DFT results

BEEF-vdW gives HfNb3CN3 (Pm-3m) a volume of the unit cell (Z = 1) of 89.31 Å³. SCAN0 gives ZrTe (I41md) a volume of the unit cell of 189.0 Å³, a number of atoms in the cell of 8 and a volume per atom of 23.63 Å³. MACE-MPA-0 (machine-learned potential) gives BaSrZr2O6 (Fm-3m) a volume of the unit cell of 604.1 Å³ and a number of formula units Z of 4. r²SCAN predicts that PaU2Se3S3 (P-62m) has a volume of the unit cell (9 atoms) of 200.2 Å³. PBEsol gives zinc-blende BeSe a volume of the unit cell of 135.4 Å³ and a number of formula units Z of 4. r2SCAN+D4 predicts that PaON (P4/nmm) has a volume of the unit cell (6 atoms) of 78.66 Å³. r²SCAN predicts that Li3O (Pmmn) has a volume of the unit cell of 926.4 Å³, a number of atoms in the cell of 80 and a volume per atom of 11.58 Å³. PW91 gives TiTaGe2 (Pmm2) a volume of the unit cell (4 atoms) of 66.65 Å³. MACE-MPA-0 (a learned potential that was trained on PBE), at its own relaxed structure and not DFT's predicts that δ-TaN has a volume of the unit cell (8 atoms) of 88.00 Å³. PBEsol predicts that CrB-type ZrAl has a volume of the unit cell of 153.6 Å³, a number of atoms in the cell of 8 and a volume per atom of 19.20 Å³. EAM (force field) gives Pd (Fm-3m) a volume of the unit cell (4 atoms) of 58.86 Å³. HSE06 predicts that Pt3GeO8 (P2/m) has a volume of the unit cell (12 atoms) of 123.7 Å³. r2SCANh predicts that La8PdTa6MoO32 (P1) has a volume of the unit cell (48 atoms) of 649.4 Å³. HSE06 gives rock-salt BaO (Fm-3m) a volume of the unit cell (Z = 4) of 169.2 Å³. PBEsol+D3 gives ordered Rb0.5K0.5AgTe (C2/m) a volume of the unit cell (12 atoms) of 370.7 Å³ and a volume per atom of 30.89 Å³. optB88-vdW predicts that SrSn2Sb2 (P-3m1) has a volume of the unit cell of 178.8 Å³ and a number of atoms in the cell of 5. PBEsol gives HfSnO4 (I41/amd) a volume of the unit cell of 308.2 Å³, a number of formula units Z of 4 and a volume per atom of 12.84 Å³. r²SCAN predicts that Rb6AlSb3 (P21/m) has a volume of the unit cell of 819.6 Å³, a number of formula units Z of 2 and a volume per atom of 40.98 Å³. LAK predicts that Sr2NCl (R-3m) has a volume of the unit cell (hexagonal axes) of 281.4 Å³, a number of atoms in the cell of 12 and a volume per atom of 23.45 Å³. r²SCAN predicts that NiCuSn2 (P-3m1) has a volume of the unit cell of 70.84 Å³ and a number of formula units Z of 1. r²SCAN predicts that NbCu2Zn (P4/mmm) has a volume of the unit cell of 54.44 Å³ and a number of formula units Z of 1. r²SCAN gives Ca2CuAuGa (Cm) a volume of the unit cell (10 atoms) of 216.6 Å³. SevenNet-l3i5 (machine-learned potential) predicts that Mg3Zn2S3Se2 (R3m) has a volume of the unit cell (hexagonal axes) of 701.6 Å³, a number of formula units Z of 3 and a volume per atom of 23.39 Å³. HSE06 gives BaNi3Li2 (P6/mmm) a volume of the unit cell (Z = 1) of 94.40 Å³. r2SCAN+rVV10 gives Cu2HgAl2Te5 (C2221) a volume of the unit cell (40 atoms) of 1139 Å³ and a volume per atom of 28.48 Å³. r²SCAN predicts that RuAs2 (Fm-3m) has a volume of the unit cell of 207.5 Å³ and a number of atoms in the cell of 12. HSE06 predicts that LaFe2C2 (I4/mmm) has a volume of the unit cell of 121.7 Å³, a number of formula units Z of 2 and a volume per atom of 12.17 Å³. r²SCAN predicts that Pb4Sn2Ta2O13 (Imm2) has a volume of the unit cell of 600.6 Å³ and a number of formula units Z of 2. r²SCAN predicts that Rb2Pt (P63/mmc) has a volume of the unit cell (6 atoms) of 202.3 Å³. LDA predicts that NaNbS2 (P-6m2) has a volume of the unit cell of 68.14 Å³, a number of formula units Z of 1 and a volume per atom of 17.04 Å³. PET-OMat-S (machine-learned potential) predicts that Ti2Cd (I4/mmm) has a volume of the unit cell of 110.8 Å³ and a number of atoms in the cell of 6. HSE06 gives CdSnO3 (R3c) a volume of the unit cell (hexagonal axes) of 370.5 Å³ and a number of atoms in the cell of 30.